1. CsLaTe$_2$ (R$\bar{3}$m), neutral La vacancy (VLa), 28 atoms per supercell: TM net spin magnetisation per cell 3 μB, largest on-site spin moment 0.225 μB
2. Ti$_5$Os$_4$Be (P4/mmm): r²SCAN NN Ti–Be separation 2.59 Å, NN Ti–Os separation 2.64 Å
3. (100) Ge$_4$TeSe$_3$ surface (Pmn2$_1$): r²SCAN+rVV10 γ$_{surf}$ 0.30 J m⁻²
4. C$_{18}$H$_{20}$CuN$_6$O$_8$ (P$\bar{1}$): r²SCAN+rVV10 hole eff. mass (2° from a) 11 m_e